First-principles data

Compound; Symmetry; Theory; Remark; Highest zone-center phonon [cm⁻¹]
Cu4SnSb; P4/mmm; PET-OMat-S (machine-learned potential); without LO-TO splitting; 199